Computed values

- Ni$_5$S$_4$ (I$\bar{4}$2m): r2SCAN ε″ (interband, 3 eV) 7.9, ε″ (interband, 5 eV) 4.8
- Ga4SnSb2Se (I-42m): mTASK direction-averaged hole mass m$_h$ (harmonic mean) 0.085 m₀